Calculated properties

## Ca3Al2Si3O12 [Ia-3d]
HSE06 hybrid DFT results
volume of the conventional unit cell: 1664 Å³
number of atoms in the cell: 160

## Li2CuBiS4 [Pc]
r2SCAN meta-GGA results
volume of the conventional unit cell (16 atoms): 348.4 Å³

## CeSn [P6_3/mmc]
HSE03 results
volume of the conventional unit cell: 128.3 Å³
number of formula units Z: 2
volume per atom: 32.08 Å³

## KCd2InSe2S2 [Fmm2]
DFT (PBEsol) results
volume of the conventional unit cell: 907.9 Å³
number of atoms in the cell: 32
volume per atom: 28.37 Å³

## Pd3ZnO6 [Cmmm]
r2SCAN meta-GGA results
volume of the conventional unit cell (20 atoms): 219.4 Å³
volume per atom: 10.97 Å³

## AgAl3As2Se2 [P-4m2]
DFT (PBEsol) results
volume of the conventional unit cell: 188.0 Å³
number of atoms in the cell: 8
volume per atom: 23.50 Å³

## CaPd3Al2 [P6/mmm]
DFT (PBEsol) results
volume of the conventional unit cell (6 atoms): 104.6 Å³

## boron phosphide (BP) [P-6m2]
TM results
volume of the conventional unit cell (Z = 1): 19.97 Å³
volume per atom: 9.986 Å³

## ordered In1.5Al0.5O3 [R3]
DFT (PBEsol) results
volume of the conventional unit cell (hexagonal axes): 346.9 Å³
number of atoms in the cell: 30
volume per atom: 11.56 Å³

## MgHg4SeTe4 [R3m]
r2SCAN meta-GGA results
volume of the conventional unit cell (hexagonal axes): 1020 Å³
number of formula units Z: 3

## MgZnO2 [P4/mmm]
DFT (PBEsol) results
volume of the conventional unit cell: 38.18 Å³
number of formula units Z: 1

## Ca3ErGa2 [P2_1/m]
r2SCAN meta-GGA results
volume of the conventional unit cell (12 atoms): 332.6 Å³

## ordered Rb0.5Na0.5MgBi [P4mm]
PBEsol+D3(BJ) results
volume of the conventional unit cell (6 atoms): 183.6 Å³
volume per atom: 30.60 Å³

## CdZr2Mo [P4/mmm]
r2SCAN meta-GGA results
volume of the conventional unit cell: 81.35 Å³
number of formula units Z: 1

## AgCdAlTe3 [Cm]
HSE06+D3 results
volume of the conventional unit cell: 367.6 Å³
number of formula units Z: 2

## Rb2TeSeS [Cc]
r2SCAN+rVV10 results
volume of the conventional unit cell: 662.0 Å³
number of formula units Z: 4
volume per atom: 33.10 Å³

## Mo2Zn [P-3m1]
HSE03 results
volume of the conventional unit cell: 45.18 Å³
number of formula units Z: 1

## BaPd2Ga [Pnma]
r2SCAN+rVV10 results
volume of the conventional unit cell: 340.2 Å³
number of atoms in the cell: 16
volume per atom: 21.26 Å³

## platinum ditelluride (PtTe2) [P-3m1]
vdW-DF-cx results
volume of the conventional unit cell: 73.44 Å³
number of formula units Z: 1
volume per atom: 24.48 Å³

## MgCd2Zn3O6 [C222]
PET-MAD-S 1.6 (machine-learned potential) results
volume of the conventional unit cell (24 atoms): 315.0 Å³

## Pb3O4 [P42/mbc]
SCAN results
volume of the conventional unit cell: 520.5 Å³
number of formula units Z: 4

## ordered Rb0.5Na0.5Cu2Cl2I [Pm]
r2SCAN meta-GGA results
volume of the conventional unit cell (12 atoms): 305.9 Å³

## BaIr [P6_3/mmc]
DFT (PBEsol) results
volume of the conventional unit cell: 116.3 Å³
number of formula units Z: 2

## ZrSn3Se8 [P-3m1]
DFT-LDA results
volume of the conventional unit cell: 294.1 Å³
number of atoms in the cell: 12
volume per atom: 24.51 Å³